First-principles data

According to DFT-r2SCAN, LaRhCd [P-62m] has a calculated energy band gap of 0.0 eV.
According to r²SCANh, cuprite-type silver(I) oxide (at a pressure of 6 GPa) has a calculated energy band gap of 1.1 eV. In experiments on Ag2O (Pn-3m) at ambient pressure, the band gap is 1.2 eV (300 K).